First-principles data

CdIn4Sb4Se (space group R3m)
functional: r2SCAN+rVV10
elastic shear modulus: 21 GPa
Young's modulus E: 54 GPa

MnIn₄SnS₈ (space group R3m), at a temperature of 600 K
functional: r2SCAN
cubic anharmonicity of the forces at classical thermal amplitudes as a percentage of the harmonic term: 28
percentage contribution of four-phonon processes to the scattering of heat-carrying phonons: 13
percentage of lattice thermal conductivity from wave-like tunnelling: 24

Rh₅Pt (space group Amm2)
functional: r2SCAN
bulk resistivity times mean free path along the axis where the product is largest: 5.81 ×10⁻¹⁶ Ω m²
transport spin polarization: -6 %

Ca₃MgRh (space group C2/m)
functional: r2SCAN
Ca 3d projected DOS at the Fermi level (states/eV per Ca atom): 0.43
Rh 4d projected DOS at the Fermi level (states/eV per Rh atom): 0.23